crystal  symmetry  case  theory  result
PdRhCa2  P4/mmm, tetragonal  -  DFT (r2SCAN)  bulk elastic modulus 69 GPa
Rh3NiCo2  Cmmm, orthorhombic  -  r2SCAN + SOC  magnetic anisotropy constant K 1.49 MJ/m³; magneto-crystalline anisotropy energy E_MCA 0.24 meV per magnetic atom; magnetic anisotropy field H_K 3.1 T; magnetic hardness parameter √(K/(μ₀M_s²)) 1.14; upper limit of the energy product 287 kJ/m³; net spin magnetization 1.20 T
Ni2CoP2O8  P2_1, monoclinic  -  r2SCAN+U  magnetization M 0.00 Bohr magnetons per atom
MnPrGeO5  P-1, triclinic  -  r2SCAN+U shifted to the HSE06 gap  RI at 589 nm (vibration direction 34° from a) 1.93; refractive index at 589 nm in a direction 19° from the b axis 2.02; refractive index for 589 nm light polarised parallel to the c-axis 2.14
Ga5CuS8  P-42m, tetragonal  evaluated at temperature T = 600 K  DFT (r2SCAN)  intragrain lattice thermal conductivity along a for a grain size of 100 nm 3.0 W/m·K; lattice thermal conductivity κ_L of an individual 100 nm crystallite along the b axis 3.0 W/m·K; c-axis κ_ph within one 100 nm crystallite 1.7 W/m·K
GaS  R-3m  -  r2SCAN + SOC  valence-band spin splitting Δ_v 0.00 meV; valence-band linear Rashba/Dresselhaus spin-splitting coefficient 0.00 eV Å; SOC-induced conduction-band spin splitting 0.00 meV; conduction-band spin-splitting constant α 0.00 eV Å
Fm-3m LaS(100) deposited on I-42d MgSiAs2(001)  -  -  r2SCAN+rVV10  closest atomic contact across the interface 2.90 angstrom; interface dipole -3.29 eV
La2SeS2  P-3m1  -  r2SCAN+rVV10  average QTAIM atomic volume of La 21.8 Å³; average QTAIM atomic volume of Se 36.2 Å³; average QTAIM atomic volume of S 29.6 Å³